Simulation summary

compound; space group; functional; remark; result
ordered Sc2Te1.75Se1.25; #6; PET-MAD-S 1.6 (machine-learned potential); -; "volume of the conventional unit cell (20 atoms) 494.4 Å³; volume per atom 24.72 Å³"
HoIrB2; #62; PBE; -; "volume of the conventional unit cell 200.0 Å³; number of atoms in the cell 16"
NaVCoP2; #119; r²SCAN; doubtful; volume of the conventional unit cell (Z = 2) 148.9 Å³
K3Cd2Cl7; #139; PBE; -; "volume of the conventional unit cell 723.0 Å³; number of atoms in the cell 24; volume per atom 30.12 Å³"
bronze-phase titanium dioxide; -; PBEsol; -; "volume of the conventional unit cell 283.4 Å³; number of atoms in the cell 24"
Hf8Ta; #139; MACE-MPA-0 (machine-learned potential); -; "volume of the conventional unit cell (Z = 2) 392.0 Å³; volume per atom 21.78 Å³"
AuAlSe2; #12; r2SCAN+SOC; -; volume of the conventional unit cell (Z = 2) 182.9 Å³
Ca3CuN2O; #123; r²SCAN; -; "volume of the conventional unit cell (Z = 1) 104.0 Å³; volume per atom 14.86 Å³"
cubic sodium sulfide; -; MACE-MPA-0 (a learned potential that was trained on PBE), at its own relaxed structure and not DFT's; -; "volume of the conventional unit cell 284.6 Å³; number of formula units Z 4"
Cu2FeAlO5; #13; r2SCAN+U; -; volume of the conventional unit cell (72 atoms) 707.8 Å³
Sn2MoTe5; #2; r2SCAN+rVV10; -; "volume of the conventional unit cell 1514 Å³; number of atoms in the cell 48"
HfNb2Mo; #123; HSE06; -; "volume of the conventional unit cell 73.15 Å³; number of formula units Z 1; volume per atom 18.29 Å³"